Calculated properties

HSE06 run on columbite-type magnesium metavanadate [Pbcn, #60] finished: magnetic moment = 0.00 μB per formula unit
r2SCAN+rVV10 run on tetragonal platinous sulfide finished: magnetic moment = 0.00 μB per formula unit
WC run on Co1 Pt8 [I4/mmm, #139] finished: magnetic moment = 3.83 μB per formula unit
LDA run on Cd1 Ni1 O2 [R3̄m, #166] (remark: other calculations of this phase find no net moment) finished: magnetic moment = 1.96 μB per formula unit
r2SCAN+rVV10 run on Se1 V1 Zr1 [I4/mmm, #139] finished: magnetic moment = 0.00 μB per formula unit
r²SCAN run on Ba1 Bi1 Cr1 Se6 Sr1 [F4̄3m, #216] (remark: another spin order may be lower) finished: magnetic moment = 2.98 μB per formula unit
r2SCAN+rVV10 run on Hg1 Pd5 Sb1 [P4/mmm, #123] finished: magnetic moment = 0.00 μB per formula unit
r²SCAN run on Fe2 La2 O3 S2 [I4/mmm, #139] (remark: other calculations of this phase find no net moment) finished: magnetic moment = 8.00 μB per formula unit
GGA-PBE run on Ir1 Mn3 Pd2 [P4/mmm, #123] finished: magnetic moment = 0.00 μB per formula unit
r²SCAN run on Cd5Se4S [I-4] finished: magnetic moment = 0.00 μB per formula unit
r²SCAN run on Co1 F6 Tl1 [R3̄, #148] (remark: another spin order may be lower) finished: magnetic moment = 4.0 μB per formula unit
r2SCAN+rVV10 run on NaBa2InTe3 [R3m] finished: magnetic moment = 0.00 μB per formula unit
r²SCAN run on Cs2 Sn1 Zn1 [Cmcm, #63] finished: magnetic moment = 0.00 μB per formula unit
r²SCAN run on tantalum oxide phosphate [Pna2₁, #33] finished: magnetic moment = 0.00 μB per formula unit
r²SCAN run on anhydrous beryllium sulfate [I4̄, #82] finished: magnetic moment = 0.00 μB per formula unit
HSE06 run on Fe1 Mn1 Sn1 [Pnma, #62] finished: magnetic moment = 6.82 μB per formula unit
r2SCAN+rVV10 run on CsLiF2 [C2/c] finished: magnetic moment = 0.00 μB per formula unit
r²SCAN run on Mg2 Sc1 Zr1 [P4/mmm, #123] finished: magnetic moment = 0.23 μB per formula unit
r²SCAN run on Ge2 P1 Pd6 [P3, #143] finished: magnetic moment = 0.00 μB per formula unit
r²SCAN run on Ni2 Pd1 Pt1 [R3m, #160] (remark: another spin order may be lower) finished: magnetic moment = 2.32 μB per formula unit
PBE0 run on In2 O9 Sc4 [P3̄c1, #165] finished: magnetic moment = 0.00 μB per formula unit
r2SCAN+rVV10 run on Cd1 Mg4 Te5 [P3m1, #156] finished: magnetic moment = 0.00 μB per formula unit
GGA-PBE run on sodium yttrium tetrafluoride [I4₁/amd, #141] finished: magnetic moment = 0.00 μB per formula unit
r²SCAN run on Co3 O8 Sr2 [R3̄m, #166] (remark: the magnetic order is undecided) finished: magnetic moment = 0.00 μB per formula unit